Simulation summary

* Ca2Rh (Pnma): r2SCAN volume of the conventional unit cell (12 atoms) 300.0 Å³
* Mo4H3 (P3m1, trigonal): r2SCAN volume of the conventional unit cell (7 atoms) 68.18 Å³
* Hf4MoN4 (I4/m, tetragonal): r2SCAN volume of the conventional unit cell 221.9 Å³, number of formula units Z 2
* Al3B3N5P (P3m1, trigonal): r²SCAN+D3(BJ) volume of the conventional unit cell 146.9 Å³, number of atoms in the cell 12